DFT results

Task: estimate the r²SCAN+rVV10 result for tetragonal Nb₂MoSb₃Te₄ (I-42m).
Answer: cell volume V 930.8 Å³, number of formula units Z 4 and volume per atom 23.27 Å³